MACE-MPA-0 (machine-learned potential) run on Ge7Sn (P-43m) finished: B0 = 65 GPa
r²SCAN run on WSi2As4 (R3m) finished: B0 = 37 GPa
r²SCAN run on Ba2NiGe3 (Fmmm) finished: B0 = 53 GPa
r2SCAN+rVV10 run on BaCaSb4 (Pm) finished: B0 = 36 GPa
r²SCAN run on NiIrZn2 (P4/mmm) finished: B0 = 201 GPa
EAM (force field) run on TaTiCo6 (P4/nmm), 2 + 2 superlattice finished: B0 = 186 GPa
rigid-ion Morse (force field) run on Ca2ZrTiO6 (C2/m) finished: B0 = 184 GPa
r²SCAN run on Ba2NiRhGa6 (R-3m) finished: B0 = 74 GPa